Calculated properties

Formula  Space group  Method  Remark  Result
NaPd3Si2  Imma, no. 74  DFT-PBEsol  -  unit cell volume 389.3 Å³; number of formula units Z 4
beta-quartz-type ferric orthophosphate  -  PET-OMat-S (machine-learned potential)  not the ground state  unit cell volume (Z = 3) 296.6 Å³
TiPSe  Immm, no. 71  hybrid DFT (HSE06)  -  cell volume 194.8 Å³; number of formula units Z 4; volume per atom 16.24 Å³
LaNi2B2C  I4/mmm  PBEsol+U  -  volume of the unit cell 136.5 Å³; number of formula units Z 2; volume per atom 11.38 Å³